DFT results

| compound | theory | valence offset (film less substrate) [eV] | conduction offset (film less substrate) [eV] |
|---|---|---|---|
| InAs(111)A on a MgBe₂N₂(0001) substrate | r2SCAN+rVV10 with HSE06 band edges | 1.44 | -3.70 |